Simulation summary

r2SCAN+U predicts that Fe₃OF₅ in #12 has a rms displacement along one axis at 298 K (Fe) of 0.079 Å, a rms displacement along one axis at 298 K (O) of 0.092 Å and a rms displacement along one axis at 298 K (F) of 0.103 Å.
r2SCAN gives FeGe₃ in #2 a shear modulus of 45 GPa.
r2SCAN+U gives Ba₃U₂O₇ in #5 a formation energy of -3.31 eV/atom.
r2SCAN+rVV10 predicts that Cmcm LaRh(010) on P21/c As2S3(010) has a shortest distance across of 2.29 Å and an interface dipole of -2.09 eV.
r2SCAN+rVV10 with HSE06 band edges predicts that cubic CoSi(111) on tetragonal MgAs₄(100) (remark: this method failed a lab check: a barrier's change between two metals on one substrate) has an electron barrier of 0.76 eV and a hole barrier of 0.65 eV.
MACE-MPA-0 (machine-learned potential) gives CoB in #62 ((010) plane strained biaxially by +1.5%) a lowest optical phonon at the zone centre (negative if imaginary) of 167.9 cm⁻¹.
PBEsol predicts that Sr₂CaTi₃O₉ in #6 has a volume of 11.6 Å³/atom.
r2SCAN+D3(BJ)-ATM predicts that Ta₆W₄CuRh in #139 has a volume of 16.3 Å³/atom.
LDA gives Co₂Ni₃Ag in #123 ((001) plane strained biaxially by +0.75%) a density of states within about 0.2 eV of the Fermi level of 1.097 states/eV per atom, a spin polarisation near the Fermi level of -73.02 % and a largest spin moment on one atom of 1.801 μB.
r2SCAN predicts that L12 Ni₃Pd in #221 has a volume of 11.7 Å³/atom.
r2SCAN+rVV10 predicts that Tl₃AgS₂ in #12 has an electrons per atom (filled shells, Tl 6s) of 1.7, a band centre from the valence band top (filled shells, Tl 6s) of -4.76 eV, an electrons per atom (filled shells, Tl 6p) of 1.1, an electrons per atom (filled shells, Ag 4d) of 9.8, a band centre from the valence band top (filled shells, Ag 4d) of -3.35 eV and an electrons per atom (filled shells, S 3p) of 4.7.
r2SCAN gives Zr₃MnAl₃Ge₂ in #189 an electrons per atom (filled shells, Zr 4d) of 3.2, a band centre from the Fermi level (filled shells, Zr 4d) of -2.56 eV, an electrons per atom (filled shells, Mn 3d) of 6.0, a band centre from the Fermi level (filled shells, Mn 3d) of -1.86 eV, an electrons per atom (filled shells, Al 3p) of 2.2 and a band centre from the Fermi level (filled shells, Al 3p) of -3.96 eV.
r2SCAN+rVV10 gives a hexagonal Pd₂Si(101̄0)/orthorhombic CrSBr(001) stack (remark: this method failed a lab check: work of separation) a work of separation of 0.51 J/m².
r2SCAN+U predicts that Mn₂CrTaO₆ in #146 has an isochoric specific heat at 298 K of 0.441 J/(g K).
HSE06 gives BaTbMn₂O₅ in #129 (remark: 4f moments left out) a sizes of the largest moments within atomic spheres (Mn) of 3.93 μB.
r2SCAN shifted to the HSE06 gap gives Hf₁₅SiO₃₂ in #1 an onset of direct absorption at 1 per μm of 6.39 eV, a calculated onset above band gap of 0.33 eV, an onset of direct absorption at 10 per μm of 6.78 eV, a direct absorption at 589 nm of 0.00 per μm and an efficiency of an ideal solar cell 0.5 μm thick by direct absorption of 0.0 %.
r2SCAN predicts that TaVNi₆ in #25 ((010) plane strained biaxially by +3.6%) has a volume of 12.0 Å³/atom.
r2SCAN+rVV10 with independent particles and HSE06's gap, where absorption reaches 1 per μm gives InAlN₂ in #33 a photon energy at which absorption reaches 1 per μm of 2.83 eV.
r2SCAN predicts that Fe₂As in #216 has a nearest neighbours (Fe–As) of 2.41 Å and a nearest neighbours (Fe–Fe) of 2.41 Å.
In the lab, unstrained CaO (Fm-3m) shows an electronic permittivity of 3.28 (square of refractive index, labelled sodium D line). In the lab, unstrained CaO (cubic, Fm-3m) shows a refractive index of 1.838 (at 589 nm, 298 K). r2SCAN predicts that CaO ((111) in-plane biaxial strain of +1.6%, no out-of-plane cell relaxation) has a mean electronic relative permittivity of 3.510, a long-wavelength refractive index (mean over directions) of 1.874 and a birefringence (extraordinary less ordinary index) of -0.007.
PBEsol predicts that zinc-blende AlP in #216 has a shear modulus of 46 GPa and a Young's modulus of 117 GPa.
r2SCAN+rVV10 predicts that K₃La₂ThS₆ in #12 has a calculated band gap of 0.00 eV.
r2SCAN predicts that the (110) surface of Ga8As7P in F-43m (ending in Ga4As3P over Ga4As4, from the bulk band edges) has a surface electron affinity of 4.04 eV.
Experiment gives SrTiO3 (Pm-3m) a surface electron affinity of 3.9 eV. r2SCAN gives the tetragonal SrTiO₃(101) surface in #140 (a half-occupied layer of SrO₃ termination above Ti, SrO₃ and Ti, from the bulk band edges) a surface electron affinity of 3.86 eV.
r2SCAN predicts that Ti20Al3Si9 in Pm has an electrons per atom (filled shells, Ti 3d) of 2.9, a band centre from the Fermi level (filled shells, Ti 3d) of -1.52 eV, an electrons per atom (filled shells, Al 3p) of 2.6, a band centre from the Fermi level (filled shells, Al 3p) of -2.18 eV, an electrons per atom (filled shells, Si 3p) of 3.2 and a band centre from the Fermi level (filled shells, Si 3p) of -2.98 eV.
r2SCAN predicts that TaNbCo₂ in #11 has an elastic constant (C46) of 4.0 GPa.
r2SCAN+D3(BJ)-ATM predicts that the neutral La vacancy in a sheet of LaHI₂ (64-atom simulation cell) has a net spin moment of the cell of 3 μB and a largest spin moment on one atom of 0.623 μB.
LDA predicts that VMoSi₂ in #25 has a formation energy of -0.33 eV/atom.
r2SCAN gives Rb3OsO4(OH)2 in P21/m an electron mass (along a) of 22 m_e and an electron mass (along b) of 24 m_e.
r2SCAN predicts that Hf₃Ag in #223 has a wavelength (dip in reflectance) of 430 nm and a reflectance (dip in reflectance) of 55 %.
r2SCAN+rVV10 predicts that a rutile RuO₂(101)/tetragonal Ir₃Si(101) stack has a work of separation of 2.72 J/m², a shortest distance across of 1.68 Å and a contact potential of 0.13 eV.
r2SCAN+U gives Ba2ScWO6 in C2/m a Curie Weiss temperature of -64 K.